Simulation summary

Compound & Space group & Theory & Result \\
\hline
Ag₅GaTe₆ & No. 12 & r2SCAN+rVV10 & silver 4d density of states at the Fermi energy per eV per silver atom 0.13; gallium 4s density of states at the Fermi energy per eV per gallium atom 0.093; gallium 4p density of states at the Fermi energy per eV per gallium atom 0.089; tellurium 5s density of states at the Fermi energy per eV per tellurium atom 0.013; tellurium 5p density of states at the Fermi energy per eV per tellurium atom 0.61 \\
SrSnSb2 & I4/mcm & r2SCAN+rVV10 & strontium 4d density of states at the Fermi energy per eV per strontium atom 0.060; tin 5s density of states at the Fermi energy per eV per tin atom 0.047; tin 5p density of states at the Fermi energy per eV per tin atom 0.039; antimony 5s density of states at the Fermi energy per eV per antimony atom 0.008; antimony 5p density of states at the Fermi energy per eV per antimony atom 0.20 \\
Y₄Ni₃Ge₁₂ & No. 25 & r²SCAN & yttrium 4d density of states at the Fermi energy per eV per yttrium atom 0.41; nickel 3d density of states at the Fermi energy per eV per nickel atom 0.27; germanium 4s density of states at the Fermi energy per eV per germanium atom 0.023; germanium 4p density of states at the Fermi energy per eV per germanium atom 0.17 \\
Li₂PdPb₂ & No. 70 & r²SCAN & palladium 4d density of states at the Fermi energy per eV per palladium atom 0.25; lead 6s density of states at the Fermi energy per eV per lead atom 0.051; lead 6p density of states at the Fermi energy per eV per lead atom 0.64 \\
WAlSi & No. 43 & r²SCAN & tungsten 5d density of states at the Fermi energy per eV per tungsten atom 0.98; aluminum 3p density of states at the Fermi energy per eV per aluminum atom 0.10; silicon 3p density of states at the Fermi energy per eV per silicon atom 0.087 \\
RhPdPt & Pmmn & r²SCAN & rhodium 4d density of states at the Fermi energy per eV per rhodium atom 1.85; palladium 4d density of states at the Fermi energy per eV per palladium atom 1.32; platinum 5d density of states at the Fermi energy per eV per platinum atom 1.35 \\
La2Ni3Ga6 & P-62m & r²SCAN & lanthanum 5d density of states at the Fermi energy per eV per lanthanum atom 0.65; lanthanum 4f density of states at the Fermi energy per eV per lanthanum atom 0.083; nickel 3d density of states at the Fermi energy per eV per nickel atom 0.47; gallium 4s density of states at the Fermi energy per eV per gallium atom 0.043; gallium 4p density of states at the Fermi energy per eV per gallium atom 0.37 \\
Fe₄Ni₃ & No. 191 & r²SCAN & iron 3d density of states at the Fermi energy per eV per iron atom 0.43; nickel 3d density of states at the Fermi energy per eV per nickel atom 0.31 \\
Sc₄InS₂ & No. 63 & r²SCAN & scandium 3d density of states at the Fermi energy per eV per scandium atom 0.97; indium 5s density of states at the Fermi energy per eV per indium atom 0.009; indium 5p density of states at the Fermi energy per eV per indium atom 0.22; sulfur 3p density of states at the Fermi energy per eV per sulfur atom 0.043 \\
Hf₂PtAl₃ & No. 194 & r²SCAN & hafnium 5d density of states at the Fermi energy per eV per hafnium atom 1.18; platinum 5d density of states at the Fermi energy per eV per platinum atom 0.28; aluminum 3p density of states at the Fermi energy per eV per aluminum atom 0.15 \\
Zr6IrIn & R-3 & r²SCAN & zirconium 4d density of states at the Fermi energy per eV per zirconium atom 1.08; iridium 5d density of states at the Fermi energy per eV per iridium atom 0.35; indium 5s density of states at the Fermi energy per eV per indium atom 0.036; indium 5p density of states at the Fermi energy per eV per indium atom 0.31 \\
VNi2Pt2 & C2/m & r²SCAN & vanadium 3d density of states at the Fermi energy per eV per vanadium atom 1.05; nickel 3d density of states at the Fermi energy per eV per nickel atom 1.25; platinum 5d density of states at the Fermi energy per eV per platinum atom 0.57 \\